First-principles data

Q: What does r2SCAN give for the (001) surface of Zr2Te in Pnma (ending in Te over Zr)?
A: The work function φ is 3.50 eV.

Task: estimate the r2SCAN result for the (111) Ti₃TaN surface in Pm3̄m (N termination above Ti₃Ta).
Answer: work function φ 4.66 eV